1. tungsten hafnium sulfide WHf₃S₈ (P6̄m2): HSE06+D3(BJ) unit cell volume 238.9 Å³, number of formula units Z 1
2. scandium nickel platinum antimonide Sc₄Ni₃PtSb₄ (P4̄3m): PBEsol conventional cell volume (12 atoms) 228.5 Å³, volume per atom 19.04 Å³
3. half-Heusler PdMnSb: WC cell volume (12 atoms) 231.2 Å³
4. gallium nitride GaN: PET-OMat-S (machine-learned potential) cell volume V (4 atoms) 47.02 Å³